Computed values

Within r2SCAN+rVV10, K6MnSe4 [P63mc] is found to have a switching barrier upper bound of 60.5 meV/atom, a polar well depth upper bound of 60.5 meV/atom and a non-polar reference's energy above the crystal of 60.5 meV/atom.
Within r2SCAN+U, Mg2MnSbO6 [P1] is found to have a switching barrier upper bound of 83.2 meV/atom.
Ni3OF5 [P1] was studied in r2SCAN+U, where its switching barrier upper bound equals 317 meV/atom, its polar well depth upper bound equals 167 meV/atom, its ideal switching field upper bound equals 222 MV/cm and its non-polar reference's energy above the crystal equals 167 meV/atom.